Computed values

## CaSm4Pd2Sb (I4/mcm)
DFT-r2SCAN results
unit-cell volume: 859.2 Å³
number of formula units Z: 4
volume per atom: 26.85 Å³

## SrHfRu6Si4 (P6/mmm)
SevenNet-0 (machine-learned potential) results
unit-cell volume: 193.6 Å³
number of formula units Z: 1